Formula  Space group  Theory  Calculated bandgap [eV]
orthorhombic Ba2SiO4  Pnma  HSE06  6.4
trigonal ordered W$_{0.5}$Mo$_{0.5}$Se$_{1.5}$S$_{0.5}$  P3m1, trigonal  HSE06  0.6